Crystal & Space group & Case & Functional & Result \\
\hline
TaTiCo6 & I4mm & 1 + 1 superlattice & vdW-DF-C09 & electronic DOS in a window of about ±0.4 eV centered on the Fermi energy 1.344 states/eV per atom; spin polarization around the Fermi energy -9.04 %; max. atomic spin moment ms 0.361 μ_B \\
MgCdSc8Zr2 & I4/mmm & +1.6% biaxial strain in the (110) plane, other dimensions held & DFT-PBEsol & electronic DOS in a window of about ±0.4 eV centered on the Fermi energy 1.443 states/eV per atom; strain energy 5.626 meV atom⁻¹; mean in-plane stress (negative in compression) 2.326 GPa \\
C15 TaCo₂ & - & W incorporated on the Co sublattice, 1-in-16 replacement & DFT-r2SCAN & electronic DOS in a window of about ±0.4 eV centered on the Fermi energy 1.039 states/eV per atom; spin polarization around the Fermi energy -0.93 %; total spin magnetic moment of the cell 23.5 μ_B; max. atomic spin moment ms 1.548 μ_B \\
U2RhTl8 & P4/mmm & - & PBEsol+SOC & electronic DOS in a window of about ±0.4 eV centered on the Fermi energy 1.201 states/eV per atom; max. atomic spin moment ms 1.882 μ_B; maximum magnitude of the site-projected orbital moment 2.060 μ_B \\
Ta₃TiV₂C₆ & P3m1, #156 & - & DFT-HSE06 & electronic DOS in a window of about ±0.4 eV centered on the Fermi energy 0.310 states/eV per atom \\
Ga₂B₄As₃N₃ & P3m1, #156 & - & DFT-PBEsol & electronic DOS in a window of about ±0.4 eV centered on the Fermi energy 0.155 states/eV per atom \\
FeCoNiPt & Pmmm, #47 & - & vdW-DF-cx & electronic DOS in a window of about ±0.4 eV centered on the Fermi energy 0.882 states/eV per atom; spin polarization around the Fermi energy -33.49 %; max. atomic spin moment ms 2.834 μ_B \\
tantalum disulfide (TaS₂) & Pa3̄, #205 & - & MS-PBEl & electronic DOS in a window of about ±0.4 eV centered on the Fermi energy 0.840 states/eV per atom \\
Ba₂Sr₃Al₅Sn & P6̄m2, #187 & - & DFT-r2SCAN & electronic DOS in a window of about ±0.4 eV centered on the Fermi energy 0.325 states/eV per atom \\
Sc₅Ge₃ & Fmmm, #69 & Mo incorporated on the Sc sublattice (14-fold site), 1-in-20 replacement & DFT-r2SCAN & electronic DOS in a window of about ±0.4 eV centered on the Fermi energy 0.865 states/eV per atom \\
Mg₃Hf₂TaN₆ & C2/m, #12 & neutral O interstitial, 36 atoms per supercell & DFT-PBEsol & electronic DOS in a window of about ±0.4 eV centered on the Fermi energy 0.092 states/eV per atom \\
LuPtSn & P31m & neutral Pt-on-Sn antisite, 27-atom cell & HISS & electronic DOS in a window of about ±0.4 eV centered on the Fermi energy 0.356 states/eV per atom \\
SrCu4Sn2 & I4/mcm & +2.4% biaxial strain in the (001) plane & MS1 & electronic DOS in a window of about ±0.4 eV centered on the Fermi energy 0.303 states/eV per atom \\
FeCo₂Ni₂Pt & Amm2, #38 & Amm2-type order, 50% pairs of dissimilar atoms & DFT-r2SCAN & electronic DOS in a window of about ±0.4 eV centered on the Fermi energy 0.746 states/eV per atom; spin polarization around the Fermi energy -61.11 %; max. atomic spin moment ms 3.115 μ_B; E − E(Cm ordering) 0.736 meV atom⁻¹ \\
Mo₂CuAl₉ & P312, #149 & - & vdW-DF-C09 & electronic DOS in a window of about ±0.4 eV centered on the Fermi energy 0.476 states/eV per atom \\
Sn₃Ge₄Si₅ & Cm, #8 & neutral Sn vacancy (next to 2 Ge and 2 Si), 24 atoms per supercell & DFT-PBEsol & electronic DOS in a window of about ±0.4 eV centered on the Fermi energy 0.203 states/eV per atom \\